Calculated properties

LiAlSi2C3 [P63/mmc] | r²SCAN | binding energy of a hydrogen-like donor: 16.6 meV | orbital radius of a hydrogen-like donor: 22.1 Å | static permittivity that screens a point charge: 19.3
SrZnO2 [Pnma] | r²SCAN | binding energy of a hydrogen-like donor: 36.3 meV | orbital radius of a hydrogen-like donor: 15.1 Å | static permittivity that screens a point charge: 13.0